Computed values

CaAl2SiO6 in C2/c | r2SCAN shifted to the HSE06 gap | refractive index n_b at 589 nm: 1.57 | refractive index at 589 nm in a direction 15° from the a axis: 1.57 | refractive index at 16° from [001] at a wavelength of 589 nm: 1.60; vs observed: refractive index 1.71 (clinopyroxene, at 589 nm, least principal value)
C₂₈H₁₈N₆ in P1̄ | r2SCAN+rVV10 shifted to the HSE06 gap | refractive index at 53° from [001] at a wavelength of 589 nm: 1.01 | refractive index at 589 nm in a direction 16° from the a axis: 1.11 | refractive index at 589 nm in a direction 42° from the b axis: 2.13
HfLaO₆Sb in P312 | r2SCAN shifted to the HSE06 gap | refractive index at 589 nm (E ⊥ c): 1.95 | refractive index along the c axis at 589 nm: 1.89
F₄InV in C2/c | r2SCAN+U shifted to the HSE06 gap | refractive index at 589 nm in a direction 3° from the a axis: 1.88 | refractive index n_b at 589 nm: 1.92 | index of refraction at 589 nm almost perpendicular to the ab-plane: 2.14
Rb3K2AuBi2 in R-3m | r2SCAN shifted to the HSE06 gap + spin-orbit coupling | refractive index at 589 nm (E ⊥ c): 3.01 | refractive index along the c axis at 589 nm: 3.79
CrN₆Na₃Np₂ in C2/m | r2SCAN shifted to the HSE06 gap | RI (λ = 589 nm, ⊥ ab plane): 2.41 | refractive index n_b at 589 nm: 3.83 | refractive index n along [100] at λ = 589 nm: 3.91
NaLi2I2Br in Cmc21 | r2SCAN shifted to the HSE06 gap + spin-orbit coupling | refractive index n along [100] at λ = 589 nm: 1.75 | refractive index n_b at 589 nm: 1.76 | refractive index along the c axis at 589 nm: 1.76
Bi₂O₆TiZn in P4mm | r2SCAN shifted to the HSE06 gap + spin-orbit coupling | refractive index at 589 nm (E ⊥ c): 2.64 | refractive index along the c axis at 589 nm: 2.41
C₁₅H₁₁Cl₂NO₂ in P1̄ | r2SCAN+rVV10 shifted to the HSE06 gap | refractive index at 23° from [001] at a wavelength of 589 nm: 1.64 | refractive index at 589 nm nearly parallel to a*: 1.98 | refractive index at 589 nm in a direction 29° from the b axis: 2.04
CrF₆Rb in R3̄ | r2SCAN+U shifted to the HSE06 gap | refractive index at 589 nm (E ⊥ c): 1.71 | refractive index along the c axis at 589 nm: 1.72
CaN₂Ti in Pmmn | r2SCAN shifted to the HSE06 gap | refractive index n along [100] at λ = 589 nm: 2.92 | refractive index n_b at 589 nm: 2.99 | refractive index along the c axis at 589 nm: 2.85
I₂Sn in C2/m | r2SCAN+rVV10 shifted to the HSE06 gap | refractive index at 38° from [001] at a wavelength of 589 nm: 3.03 | refractive index at 589 nm in a direction 40° from the a axis: 3.09 | refractive index n_b at 589 nm: 3.23
La₂Nb₃O₈S₂ in Pnnm | r2SCAN shifted to the HSE06 gap | refractive index n along [100] at λ = 589 nm: 2.44 | refractive index n_b at 589 nm: 2.44 | refractive index along the c axis at 589 nm: 2.94
C₁₇H₁₉ClN₂Ti in P1̄ | r2SCAN+rVV10 shifted to the HSE06 gap | refractive index at 51° from [001] at a wavelength of 589 nm: 1.78 | refractive index at 589 nm in a direction 16° from the b axis: 1.92 | refractive index at 39° from [001] at a wavelength of 589 nm: 2.14
Ag₂Se in P4/nmm | r2SCAN+rVV10 shifted to the HSE06 gap | refractive index at 589 nm (E ⊥ c): 4.15 | refractive index along the c axis at 589 nm: 3.41
ClH₄Rb₅ in Immm | r2SCAN+rVV10 shifted to the HSE06 gap | refractive index n along [100] at λ = 589 nm: 1.63 | refractive index n_b at 589 nm: 1.64 | refractive index along the c axis at 589 nm: 1.63